orthorhombic Zr₃Zn₂Al (Cmmm) by DFT-r2SCAN => product of resistivity and electron mean free path along the least favourable axis 32.6 ×10⁻¹⁶ Ω m²
orthorhombic Cu₂CdSiTe₂Se₂ (Fmm2) by r2SCAN+rVV10 => hydrostatic pressure coefficient of the energy gap 44.6 meV/GPa, computed band gap volume deformation potential -2.78 eV, computed slope of the minimum direct gap vs. ln(V/V0) -2.78 eV, B 62.2 GPa
triclinic MgPd₂Au₃ (P-1) by DFT-r2SCAN => Pd-4d N(EF) per eV per Pd atom 0.30, Au-5d N(EF) per eV per Au atom 0.086
tetragonal Hf₂Ge (I4/mcm) by DFT-r2SCAN => lightness (L*) 73, a* coordinate in CIELAB color space 1, CIELAB b* 1, chroma C* 1
hexagonal PrNiIn (P-62m) by DFT-r2SCAN (remark: 4f moments left out) => net spin moment 0.00 μB per atom
trigonal Mo₃Te₂Se₂S₂ (P3m1) by HSE06 + SOC => thermoelectric power of the undoped crystal at room temperature with density-of-states scattering -41 μV/K, thermoelectric power of the undoped crystal at 600 K with density-of-states scattering -69 μV/K, thermoelectric power of the undoped crystal at 900 K with density-of-states scattering -72 μV/K
RbBi2Br7 (P-1), (110) surface, 12.7 Å film by DFT-HSE06 => surface electron affinity 3.04 eV
tetragonal Pd₂MnSn (P4/mmm) by r2SCAN + SOC => MCA constant -0.51 MJ/m³, E_MAE -0.21 meV per magnetic atom
monoclinic NiAu₂GaO₆ (C2/c), evaluated at temperature T = 300 K by r2SCAN+U => v_median of heat carriers along the axis of largest κ 2.2 km s⁻¹, median phonon scattering time for heat-carrying modes in the direction of best heat conduction 20 ps
monoclinic Cu₂CdSnSTe₃ (Cm), Se substitutional on Te (Se_Te) (site 2 of 2), 1 of 12 replaced by DFT-HSE06 => computed gap between the highest occupied and lowest unoccupied levels 0.770 eV
monoclinic Ba₂NpTaO₆ (C2/m) by r2SCAN+U => magnitude of the Ta quadrupole coupling constant 175 MHz, Ta NQR frequency ν_NQR (highest line) 36.0 MHz
P4/mmm TiAl(001) on I-42d MgGeAs2(110) by r2SCAN+rVV10 => minimum interfacial distance 2.47 Å, interfacial dipole energy 0.230 eV